Simulation summary

Cr3TiV2O12 (P1) was studied in r²SCAN+U, where its net magnetic moment equals 8.00 μB per formula unit.